Task: estimate the PBEsol result for In3AlSb4 (P-43m).
Answer: volume of the unit cell (8 atoms) 265.6 Å³

Task: estimate the r2SCAN+U+rVV10 result for CoWO3(SeO4) (Pbcm, orthorhombic).
Answer: unit-cell volume 510.4 Å³ and number of formula units Z 4

Q: What does PBE0 give for GdPd3 (Pm-3m, cubic)?
A: The cell volume V (Z = 1) is 70.08 Å³.

Task: estimate the r2SCAN+rVV10 result for Ti2Cr (I4/mmm, tetragonal).
Answer: unit cell volume (6 atoms) 89.84 Å³ and volume per atom 14.97 Å³

Q: What does r2SCAN+U give for Mn3Cr2Si3O12 (Ia-3d)?
A: The unit cell volume is 1635 Å³ and the number of atoms in the cell is 160.

Task: estimate the PBEsol result for Cd6Ga2N (Fm-3m, cubic).
Answer: cell volume 694.2 Å³, number of formula units Z 4 and volume per atom 19.28 Å³

Q: What does r2SCAN give for Ga8Sn (I4/mmm, tetragonal)?
A: The unit-cell volume (Z = 2) is 343.8 Å³ and the volume per atom is 19.10 Å³.

Q: What does PET-OMAD-S (machine-learned potential) give for Sn2GePb (P3m1, trigonal)?
A: The cell volume (Z = 1) is 132.4 Å³.

Task: estimate the N12-SX result for cristobalite-type AlPO4 (I-4).
Answer: unit-cell volume (12 atoms) 200.5 Å³

Task: estimate the r2SCAN result for SrZr4N6 (Cmcm, orthorhombic).
Answer: unit cell volume (44 atoms) 590.9 Å³ and volume per atom 13.43 Å³

Task: estimate the r2SCAN result for NbV2Ge6 (C222).
Answer: cell volume (Z = 2) 271.4 Å³ and volume per atom 15.08 Å³

Q: What does PET-MAD-S 1.6 (machine-learned potential) give for TaVN (P-3m1, trigonal)?
A: The cell volume V (6 atoms) is 71.29 Å³.

Q: What does PBE0 give for Rb2TiF4Cl2 (C2/m, monoclinic)?
A: The volume of the unit cell (18 atoms) is 401.5 Å³.

Q: What does r2SCAN+rVV10 give for wolframite-type magnesium molybdate?
A: The unit cell volume (Z = 2) is 129.3 Å³ and the volume per atom is 10.77 Å³.

Task: estimate the Stillinger-Weber (force field) result for Hg4SSe2Te (Pmm2, orthorhombic).
Answer: conventional cell volume (8 atoms) 228.9 Å³

Q: What does r2SCAN give for FeB-type titanium monosilicide?
A: The unit cell volume is 118.4 Å³, the number of atoms in the cell is 8 and the volume per atom is 14.80 Å³.

Q: What does r2SCAN+D3(BJ) give for indium selenide bromide (InSeBr) (P6_3mc, hexagonal)?
A: The unit cell volume (6 atoms) is 170.1 Å³ and the volume per atom is 28.36 Å³.

Q: What does r2SCAN give for Sc2IrCd (Pmmm, orthorhombic)?
A: The volume of the unit cell is 76.64 Å³ and the number of atoms in the cell is 4.

Task: estimate the r2SCAN+U result for Ba2Sr2Fe4O11 (Cmmm, orthorhombic).
Answer: volume of the unit cell 484.5 Å³ and number of atoms in the cell 38

Task: estimate the PBEsol result for SrAgI2Br (C2, monoclinic).
Answer: unit-cell volume (20 atoms) 691.4 Å³

Q: What does BEEF-vdW give for Cu2HgSiSeS2Te (Cm, monoclinic)?
A: The volume of the conventional unit cell (16 atoms) is 376.3 Å³.

Q: What does rev-vdW-DF2 give for CaMgBiCl (R-3m, rhombohedral)?
A: The volume of the conventional unit cell (hexagonal axes, Z = 6) is 672.4 Å³.

Task: estimate the rev-vdW-DF2 result for GeBi2Sb2Te7 (P-3m1, trigonal).
Answer: volume of the unit cell (Z = 1) 391.5 Å³ and volume per atom 32.63 Å³

Q: What does r2SCAN+rVV10 give for AgAl15Bi8As8 (C2)?
A: The volume of the unit cell is 1721 Å³ and the number of formula units Z is 2.

Q: What does r2SCAN give for Ba3TiS5 (I4/mcm, tetragonal)?
A: The unit cell volume (36 atoms) is 1004 Å³.

Q: What does PBE give for tetragonal potassium hexachlorostannate?
A: The volume of the unit cell (Z = 2) is 542.7 Å³.

Q: What does mBEEF give for PtAg5 (Cmmm)?
A: The unit cell volume (Z = 2) is 201.8 Å³ and the volume per atom is 16.82 Å³.

Task: estimate the PBE result for cubic inverse perovskite Ca3SiO.
Answer: cell volume V 104.7 Å³ and number of formula units Z 1

Task: estimate the OFR2 result for Ta5W (C2/m).
Answer: conventional cell volume (12 atoms) 208.9 Å³

Task: estimate the r2SCAN result for Nd4InSbS9 (P43212).
Answer: volume of the conventional unit cell (120 atoms) 2922 Å³ and volume per atom 24.35 Å³

Q: What does Stillinger-Weber (force field) give for Cd2Hg4Se3S3 (P1, triclinic)?
A: The unit cell volume (Z = 1) is 317.6 Å³.

Task: estimate the r2SCAN result for HfZr2TiO8 (Cmmm, orthorhombic).
Answer: cell volume 291.4 Å³ and number of atoms in the cell 24